Simulation summary

crystal  space group  method  remark  net magnetic moment [μB/formula unit]
Ti3Pt2AuO  Fd-3m  GGA-PBEsol  -  0.00
Ba4V2O8Te  I-42d  r²SCAN  -  0.00
CsK(BH4)2  R-3m  r²SCAN  -  0.00
CaZn2O3  Imm2  r²SCAN  -  0.00
Ni2RuRh5  I4/mmm  r²SCAN  -  5.98
Sr2CdPb  Fm-3m  r²SCAN  -  0.00
NaThAgAs2  P-3m1  HSEsol  -  0.00
Li3Ce3InS8  R-3m  r²SCAN  -  0.00
Er6C3Te2  P-3m1  r²SCAN  4f moments left out; the magnetic order is undecided  0.00
MnFeNi2  I-4m2  GGA-PBE  another spin order may be lower  7.35
TlY2Pa3O12  P-3m1  r²SCAN  -  0.00
CrFeCoSi  F-43m  r²SCAN  -  3.0
ScSbS3  P21/m  r2SCAN+D4  -  0.00
TiNb  Cmmm  r²SCAN  -  1.1
L12 VPt3  -  LDA (VWN)  -  1.24
Li3AlP2  Ibam  LAK  -  0.00
KLaUS4  Imma  r2SCAN+rVV10  -  0.00
YInS3  Pnma  HSE  -  0.00
KSi2P3  P-4m2  r²SCAN  -  0.00
ZnMn2O4  Fddd  r2SCAN+U+rVV10  -  0.00
spinel MnSc2Se4  -  r²SCAN  -  0.00
FeTe  F-43m  HSE  not the ground state  3.45
Zr2CuGe  P21/m  r²SCAN  -  0.4
Pb2HfRuO6  I4/m  r²SCAN  another spin order may be lower  2.0
Zn2Sn3Sb2O13  P-1  r²SCAN  -  0.00
Ge3Si2O(PO4)6  P-31c  HSE  -  0.00
ilmenite-type MnGeO3  R-3  PBE+U  -  0.00
Sr2CoAsN  P4/mmm  r²SCAN  -  0.00
La2Ni  Pnma  r²SCAN  -  0.00
NaCa2ReH6  P2_1/c  r²SCAN  -  0.00
Ca3EuP2Br2  Pm  GGA-PBEsol  another spin order may be lower  6.97
Sn4(CO3)I6·H2O  P2_1/m  r2SCAN+rVV10  -  0.00